* HgCd5O6 (C2/m, no. 12): r²SCAN DOS at the Fermi level (SOC included) 0.05 per eV per atom
* Au7Ge (Fm-3m, no. 225): r²SCAN DOS at the Fermi level (SOC included) 0.27 per eV per atom
* Sc4PtGa3 (P4/mmm, no. 123): r²SCAN DOS at the Fermi level (SOC included) 0.35 per eV per atom
* AuGe2S2 (C2/m, no. 12): r²SCAN+rVV10 DOS at the Fermi level (SOC included) 0.28 per eV per atom